Calculated properties

## Si: the Si(001) surface with 1 N, 1 O and 1 Si added, structure 23b218
PBEsol results
energy from the start: 0.62 eV